Calculated properties

La2Ni4SnGe3 in P-4m2 by DFT (r2SCAN) => Poisson ratio 0.32, density 7.91 g/cm³, hydrostatic bulk modulus 116 GPa